Calculated properties

AuGeP (space group R3m) by r2SCAN meta-GGA -> formation energy per atom 0.28 eV atom⁻¹
orthorhombic yttrium niobium nitride YNbN2 (space group Pnma) by r2SCAN meta-GGA -> formation energy per atom -1.61 eV atom⁻¹
monoclinic F3Xe (space group P21/c) by PET-MAD-S 1.6+D3(BJ) (machine-learned potential) -> formation energy per atom -0.64 eV atom⁻¹
tetragonal Ca-Ir-In compound CaIrIn5 (space group P4/mmm) by r2SCAN meta-GGA -> formation energy per atom -0.41 eV atom⁻¹
tetragonal Ge4La2Pt3Si (space group P-4m2) by r2SCAN meta-GGA -> formation energy per atom -0.89 eV atom⁻¹
CsAu3S2 (space group P-3m1) by PBEsol+D3(BJ) (remark: doubtful: it relaxed to a cell whose proportions differ from the given one's by over 8%) -> formation energy per atom -0.42 eV atom⁻¹
orthorhombic Sc-Fe-Ga compound ScFe6Ga6 (space group Immm) by r2SCAN meta-GGA -> formation energy per atom -0.28 eV atom⁻¹
trigonal cesium silver selenide CsAg3Se2 (space group P-3m1) by r2SCAN+rVV10 -> formation energy per atom -0.48 eV atom⁻¹
monoclinic InPS2Se2 (space group C2) by HSE06+D3 -> formation energy per atom -0.39 eV atom⁻¹
monoclinic NpO8PbTe2 (space group C2/m) by r2SCAN+rVV10 -> formation energy per atom -1.81 eV atom⁻¹
monoclinic GeSe2Sn (space group P21/c) by rev-vdW-DF2 -> formation energy per atom -0.36 eV atom⁻¹
monoclinic BN5Sc4 (space group P21) by r2SCAN meta-GGA -> formation energy per atom -1.98 eV atom⁻¹
Nb3VO10 (space group Pm) by HSE06+D3(BJ) -> formation energy per atom -2.55 eV atom⁻¹
C15 LaNi2 (space group Fd-3m) by r2SCAN meta-GGA -> formation energy per atom -0.25 eV atom⁻¹; vs lab value: LaNi2 (phase not stated): formation enthalpy -59.9 kJ/mol
cubic Ho-Fe-Ga compound Ho4FeGa12 (space group Im-3m) by r2SCAN meta-GGA -> formation energy per atom -0.56 eV atom⁻¹
hexagonal yttrium silver arsenide YAgAs (space group P63/mmc) by r2SCAN meta-GGA -> formation energy per atom -0.77 eV atom⁻¹
tetragonal La-Zn-Sn compound La3Zn2Sn (space group P4/mmm) by DFT (PBEsol) -> formation energy per atom -0.44 eV atom⁻¹
trigonal zinc indium selenide ZnIn2Se4 (space group P3m1) by r2SCAN+rVV10 -> formation energy per atom -0.67 eV atom⁻¹
orthorhombic magnesium hafnium zirconium oxide Mg3Hf2ZrO9 (space group Cmmm) by r2SCAN meta-GGA -> formation energy per atom -2.86 eV atom⁻¹
Ba7Zr(BO3)6 (space group R-3) by r2SCAN meta-GGA -> formation energy per atom -3.09 eV atom⁻¹
tetragonal lanthanum titanium oxide La3Ti2O7 (space group I4/mmm) by r2SCAN meta-GGA -> formation energy per atom -3.40 eV atom⁻¹
Ba3MnTa2O9 (space group P-3m1) by r2SCAN+U -> formation energy per atom -3.26 eV atom⁻¹
trigonal potassium copper manganese bromide KCuMn2Br8 (space group P-3) by r2SCAN+U+rVV10 -> formation energy per atom -0.98 eV atom⁻¹
monoclinic C22H13F (space group P21) by r2SCAN+rVV10 -> formation energy per atom -0.03 eV atom⁻¹
orthorhombic La-Mg-Ag compound La2Mg3Ag9 (space group C222) by r2SCAN meta-GGA -> formation energy per atom -0.26 eV atom⁻¹
rhombohedral Al2CS (space group R-3m) by rev-vdW-DF2 -> formation energy per atom -0.66 eV atom⁻¹
hexagonal scandium zirconium titanium oxide Sc4ZrTiO2 (space group P-6m2), 1/1 superlattice by r2SCAN meta-GGA -> formation energy per atom -1.58 eV atom⁻¹
hexagonal AgCN (space group P6mm) by r2SCAN+D3(BJ) (remark: doubtful: it relaxed to a cell whose proportions differ from the given one's by over 8%) -> formation energy per atom 0.44 eV atom⁻¹; vs lab value: AgCN (trigonal, R3m): formation enthalpy 146 kJ/mol (298 K)
tetragonal AsClO (space group P4/nmm) by BLYP+D3 -> formation energy per atom -0.78 eV atom⁻¹
Nb3Cr (space group P4/mmm) by HSE06 hybrid DFT -> formation energy per atom 0.30 eV atom⁻¹
rhombohedral calcium yttrium hydride CaY3H6 (space group R-3m) by r2SCAN meta-GGA -> formation energy per atom -0.67 eV atom⁻¹
hexagonal tungsten rhenium nitride WRe2N (space group P-6m2) by r2SCAN meta-GGA -> formation energy per atom -0.16 eV atom⁻¹